According to the study of adsorption in HSE06+D4 (starting from r2SCAN+rVV10's structures), the (001) surface of SnSbTe3 [P21/m] has a ΔE_ads(CO) at the HSE06-D4 level of -0.12 eV.